Calculated properties

r2SCAN with independent particles and r2SCANh's gap run on SnWO4 (Pnna), gap: own, wavelength: 589, thickness: 500 finished: spread of the absorption onset energy E_onset between polarisations = 0.54 eV, α at λ = 589 nm = 0.00 per μm, theoretical maximum solar cell efficiency for a film 500 nm thick = 13.3 %, independent-particle electronic dielectric constant = 6.17
r²SCAN run on (W0.75Ni0.25)2B (I4/mcm), randomly substituted solid solution (remark: The cell didn't keep the structure that is given, since the atoms of one kind of site moved 0.15 Å together, so its values are those of a distorted form) finished: mixing enthalpy = 96.9 meV/atom, Ω (regular solution model) = 0.776 eV per shared site, mass density = 15.2 g cm⁻³, relative volume of mixing ΔV_mix/V_Vegard = 2.3 %
r2SCAN+rVV10 run on Ag2PbOsCl8 (P2/m) finished: Ag 4d orbital occupancy per atom = 9.9, occupied Ag 4d band centre relative to EF = -2.48 eV, Pb 6s orbital occupancy per atom = 2.0, occupied Pb 6s band centre relative to EF = -7.40 eV, Pb 6p orbital occupancy per atom = 1.2, Os 5d orbital occupancy per atom = 6.2
r²SCAN run on Ag2CdSnTe4 (I-42m) finished: mass density = 5.851 g cm⁻³, mean NN distance = 2.792 Å, a-axis lattice constant = 6.457 Å, unit-cell edge length c = 13.03 Å, mean distance between the tin site and the 4 closest atoms = 2.795 Å
r²SCAN run on Ta5Ge3 (I4/mcm) finished: modulus of rigidity = 119 GPa, tensile modulus = 302 GPa
Boltzmann equation in PET-MAD, on a structure that the potential relaxed and DFT didn't run on Ba11GaBiAs8 (Iba2), temperature: 300 finished: isotropic average of the lattice thermal conductivity κl at 300 K from MLP-based BTE calculations = 0.38 W/m·K, BTE-calculated κ_latt in the direction of easiest heat flow at 300 K (ML interatomic potential) = 0.40 W/m·K, lattice contribution to the thermal conductivity at 300 K, minimized over direction (Boltzmann equation, ML interatomic potential) = 0.36 W/m·K, lattice thermal conductivity anisotropy ratio κ_max/κ_min at 300 K (BTE, machine-learned potential) = 1.10, directionally averaged lattice thermal conductivity κL of the isotopically pure crystal at 300 K from the phonon BTE with an ML potential = 0.38 W/m·K, average phonon linewidth as a percentage of frequency at 300 K from a BTE calculation with a machine learning potential (MLP) = 5.08 %
r²SCAN run on PtAg4Au (P4/mmm) finished: interband part of Im ε(ω) at a photon energy of 0.5 eV = 51, interband part of Im ε(ω) at a photon energy of 0.75 eV = 33, interband part of Im ε(ω) at a photon energy of 1 eV = 20, interband part of Im ε(ω) at a photon energy of 1.25 eV = 13, interband part of Im ε(ω) at a photon energy of 1.5 eV = 11, interband part of Im ε(ω) at a photon energy of 2 eV = 8.4
r²SCAN run on Cu5Ge2S7 (Cc) finished: shortest Ge–S bond length = 2.23 Å, shortest Cu–S bond length = 2.26 Å
r2SCAN with HSE06 band edges run on Ga3AlP4 (P-43m), Ga monovacancy finished: (3+/+) CTL above the VBM = 0.52 eV, (3+/+) CTL below the CBM = 1.77 eV, (+/-) CTL above the VBM = 0.84 eV, (+/-) CTL below the CBM = 1.45 eV, (-/2-) CTL above the VBM = 1.09 eV, (-/2-) CTL below the CBM = 1.21 eV
r2SCAN+rVV10 run on Rb2PtC2 (10-10) [P-3m1] on top of ZrS3 (001) [P21/m] finished: interfacial work of separation = 0.37 J/m2, d_min (film–substrate) = 3.33 Å, interface dipole = -2.47 eV
RPA@r2SCAN run on NbRhSi (F-43m) finished: ΔEf = -0.63 eV atom⁻¹
HSE06 run on ScGa7N8 (Cm), interstitial H atom finished: (+/-) CTL above the VBM = 3.05 eV, (+/-) CTL below the CBM = 0.33 eV
r2SCAN+U+rVV10 run on Rb2CoI4 (P21/m) finished: energy above the ground-state hull = 0.0 meV/atom, mass density = 4.16 g cm⁻³, formation energy E_f calculated with spin–orbit coupling (SOC) = -1.113 eV atom⁻¹ [observed: density 4.02 g/cm³ (Sr2GeS4 type, single crystal, measured density)]
r2SCAN with spin–orbit coupling run on K2NiF4-type dibarium stannate, holes in the valence band finished: Seebeck coefficient (1e+18 cm⁻³ doping, 300 K) = 726 μV K⁻¹, Seebeck coefficient (1e+19 cm⁻³ doping, 300 K) = 528 μV K⁻¹, Seebeck coefficient (1e+20 cm⁻³ doping, 300 K) = 332 μV K⁻¹, Seebeck coefficient (1e+21 cm⁻³ doping, 300 K) = 152 μV K⁻¹
r²SCAN run on La2US5 (Pnma) finished: hole effective mass along the b axis = 1.4 m_0, hole effective mass along [001] = 5.0 m_0, hole eff. mass (a direction) = 9.8 m_0
HSE06 with spin–orbit coupling run on LaBi5O9 (Cm), mobile electrons finished: (S²σ/τ)_max at T = 300 K = 6.0 ×10¹⁰ W/(m K² s), (S²σ/τ)_max at T = 600 K = 13 ×10¹⁰ W/(m K² s), (S²σ/τ)_max at T = 900 K = 21 ×10¹⁰ W/(m K² s)
r2SCAN+rVV10 shifted to the HSE06 gap run on K3RhCl6 (P21/c) finished: direct absorption onset at α = 1 μm⁻¹ = 3.56 eV, calculated onset energy in excess of the band gap Eg = 0.13 eV, direct absorption onset at α = 10 μm⁻¹ = 3.90 eV, α at 589 nm (direct transitions only) = 0.00 per μm, limiting efficiency of a 0.5-micrometre-thick solar cell based on the direct absorption spectrum = 1.0 %
GGA-PBEsol run on Ba2CoMoO6 (Fm-3m), substitutional Nb impurity at the Mo site, substitution level 1/4 finished: density of states within about 0.4 eV of the Fermi energy = 0.353 states/eV per atom, spin polarization near the Fermi level = -76.28 %, net spin magnetization integrated over the cell = 12.94 μ_B, largest single-site spin moment (m_max) = 2.682 μ_B
r2SCAN+U run on BaMn3(PO4)3 (Imma) finished: me* along a = 0.81 m_0, me*[001] = 0.99 m_0
r²SCAN run on Ca3Ga2Ge2 (Immm) finished: optical absorption per unit volume of a small spherical particle in water between 400 and 700 nm = 10 μm²/μm³, optical absorption per unit volume of a small spherical particle in water between 700 and 1350 nm = 5.7 μm²/μm³
r²SCAN run on SrFe2As2 (strontium iron arsenide) (I4/mmm) finished: shortest Fe–As bond length = 2.43 Å, shortest Sr–As bond length = 3.31 Å
r²SCAN run on Hf4SiC2 (Cmcm) finished: Drude plasma frequency = 3.50 eV, square root of the mean-square Fermi velocity = 4.70 ×10⁵ m/s, ρ·λ = 19.4 ×10⁻¹⁶ Ω m², minimum plasma frequency = 2.84 eV, largest principal value of ωp = 4.26 eV, electrical resistivity times electron mean free path (ρ·λ) for transport along the best axis = 13.2 ×10⁻¹⁶ Ω m²
r2SCAN+rVV10 run on non-crystalline SiMgOxNy (Si:Mg = 56:44, O:N = 79:21) (remark: a learned potential made the glass) finished: specific heat capacity in the harmonic approximation at 500 K = 1.01 J g⁻¹ K⁻¹, specific heat capacity in the harmonic approximation at 600 K = 1.07 J g⁻¹ K⁻¹
HSE06 run on Na2CuP2O7 (P21/c) finished: highest Cu on-site moment magnitude within atom-centered spheres = 0.77 μ_B
r²SCAN run on MgHf4Ru5 (P4/mmm) finished: Re εr at 633 nm wavelength = 5.5, imaginary part of the dielectric function at 633 nm = 21
r²SCAN run on Hf3PdPt2In2Al (Amm2) finished: reflectance at 450 nm = 54 %, reflectance at 550 nm = 55 %, reflectance at 633 nm = 54 %, reflectance at 650 nm = 53 %
r²SCAN run on Y12Ru3In2 (I4/mmm) finished: In 5p orbital occupancy per atom = 2.7, occupied In 5p band centre relative to EF = -1.53 eV
GGA-PBEsol run on YBi2O4Br (P4/mmm) (remark: doubtful) finished: lattice thermal conductivity in the c direction at 300 K = 1.511 W/m·K
r²SCAN run on Au2AsP2 (C2/m) finished: elastic stiffness constant C44 = 54.6 GPa, elastic stiffness constant C55 = 34.0 GPa, elastic stiffness constant C66 = 17.4 GPa, elastic stiffness constant C15 = -28.2 GPa, elastic stiffness constant C25 = -1.7 GPa, elastic stiffness constant C35 = -4.3 GPa
r²SCAN run on Pd3Cu4Au2 (C2/m) (remark: metallic, and in good metals electrons carry most of the heat) finished: bulk/shear modulus ratio = 3.39, speed of longitudinal sound waves = 4.30 km s⁻¹, vt = 1.98 km s⁻¹, vm = 2.23 km s⁻¹, TD = 275 K, κ_min = 0.79 W/m·K
r2SCAN+rVV10 with HSE06 band edges run on Li2SnSe3 (Cc), substitutional Al impurity at the Sn site finished: (0/-) CTL above the VBM = 0.81 eV, (0/-) CTL below the CBM = 1.39 eV
r²SCAN run on Rb3Y(IO3)6 (P-1) finished: principal EFG component Vzz at the Y site = -4.32 ×10²¹ V/m², Y-site field-gradient asymmetry parameter = 0.87